When TiV4Mo (No. 216) is calculated with r2SCAN, the imaginary part of the dielectric constant due to interband transitions at 0.5 eV is 51, the imaginary part of the dielectric constant due to interband transitions at 0.75 eV is 57, the imaginary part of the dielectric constant due to interband transitions at 1 eV is 45, the imaginary part of the dielectric constant due to interband transitions at 1.25 eV is 42, the imaginary part of the dielectric constant due to interband transitions at 1.5 eV is 42 and the imaginary part of the dielectric constant due to interband transitions at 2 eV is 45.
We ran r2SCAN on Ba2RhC2 (No. 164) and found that its imaginary part of the dielectric constant due to interband transitions at 3 eV is 9.4 and its imaginary part of the dielectric constant due to interband transitions at 5 eV is 4.0.
When MoFe2 Laves phase is calculated with r2SCAN, the imaginary part of the dielectric constant due to interband transitions at 3 eV is 20 and the imaginary part of the dielectric constant due to interband transitions at 5 eV is 9.1.
We ran r2SCAN on NbCoAl2 (No. 123) and found that its imaginary part of the dielectric constant due to interband transitions at 0.5 eV is 48, its imaginary part of the dielectric constant due to interband transitions at 0.75 eV is 46, its imaginary part of the dielectric constant due to interband transitions at 1 eV is 37, its imaginary part of the dielectric constant due to interband transitions at 1.25 eV is 26, its imaginary part of the dielectric constant due to interband transitions at 1.5 eV is 23 and its imaginary part of the dielectric constant due to interband transitions at 2 eV is 18.
We ran r2SCAN on CrMn5Co2 (No. 139) and found that its imaginary part of the dielectric constant due to interband transitions at 0.5 eV is 23, its imaginary part of the dielectric constant due to interband transitions at 0.75 eV is 27, its imaginary part of the dielectric constant due to interband transitions at 1 eV is 29, its imaginary part of the dielectric constant due to interband transitions at 1.25 eV is 34, its imaginary part of the dielectric constant due to interband transitions at 1.5 eV is 28 and its imaginary part of the dielectric constant due to interband transitions at 2 eV is 24.
We ran r2SCAN on Sr3Au4Al4 (No. 71) and found that its imaginary part of the dielectric constant due to interband transitions at 3 eV is 12 and its imaginary part of the dielectric constant due to interband transitions at 5 eV is 5.1.
When In8Se (No. 139) is calculated with r2SCAN, the imaginary part of the dielectric constant due to interband transitions at 0.5 eV is 145, the imaginary part of the dielectric constant due to interband transitions at 0.75 eV is 107, the imaginary part of the dielectric constant due to interband transitions at 1 eV is 87, the imaginary part of the dielectric constant due to interband transitions at 1.25 eV is 57, the imaginary part of the dielectric constant due to interband transitions at 1.5 eV is 39 and the imaginary part of the dielectric constant due to interband transitions at 2 eV is 24.
When Nb3As (No. 86) is calculated with r2SCAN, the imaginary part of the dielectric constant due to interband transitions at 3 eV is 18 and the imaginary part of the dielectric constant due to interband transitions at 5 eV is 12.
When La2FeZnC (No. 123) is calculated with r2SCAN, the imaginary part of the dielectric constant due to interband transitions at 0.5 eV is 76, the imaginary part of the dielectric constant due to interband transitions at 0.75 eV is 49, the imaginary part of the dielectric constant due to interband transitions at 1 eV is 35, the imaginary part of the dielectric constant due to interband transitions at 1.25 eV is 21, the imaginary part of the dielectric constant due to interband transitions at 1.5 eV is 22 and the imaginary part of the dielectric constant due to interband transitions at 2 eV is 17.
When Mg8Au2Ga (No. 12) is calculated with r2SCAN, the imaginary part of the dielectric constant due to interband transitions at 0.5 eV is 82, the imaginary part of the dielectric constant due to interband transitions at 0.75 eV is 54, the imaginary part of the dielectric constant due to interband transitions at 1 eV is 35, the imaginary part of the dielectric constant due to interband transitions at 1.25 eV is 37, the imaginary part of the dielectric constant due to interband transitions at 1.5 eV is 40 and the imaginary part of the dielectric constant due to interband transitions at 2 eV is 20.
We ran r2SCAN on Ba2Pd2In3 (No. 12) and found that its imaginary part of the dielectric constant due to interband transitions at 0.5 eV is 55, its imaginary part of the dielectric constant due to interband transitions at 0.75 eV is 36, its imaginary part of the dielectric constant due to interband transitions at 1 eV is 28, its imaginary part of the dielectric constant due to interband transitions at 1.25 eV is 23, its imaginary part of the dielectric constant due to interband transitions at 1.5 eV is 18 and its imaginary part of the dielectric constant due to interband transitions at 2 eV is 16.
We ran r2SCAN on La4AgZn3 (No. 123) and found that its imaginary part of the dielectric constant due to interband transitions at 3 eV is 7.7 and its imaginary part of the dielectric constant due to interband transitions at 5 eV is 6.9.